Calculated properties

double perovskite OsInSr2O6 by r²SCAN => proportion of the positive part of the thermal expansion coefficient α at room temperature cancelled by phonons with Grüneisen parameter γ < 0, from the r2SCAN functional 1 %, mean linear thermal expansion coefficient at room temperature within the full quasi-harmonic approximation (r2SCAN) 8.0 10⁻⁶/K
Na5Tb4Si4O16F (I-4) by r²SCAN => proportion of the positive part of the thermal expansion coefficient α at room temperature cancelled by phonons with Grüneisen parameter γ < 0, from the r2SCAN functional 1 %, mean linear thermal expansion coefficient at room temperature within the full quasi-harmonic approximation (r2SCAN) 10.7 10⁻⁶/K, mean linear CTE mismatch with 17 × 10⁻⁶/K at room temperature (r2SCAN) 6.9 10⁻⁶/K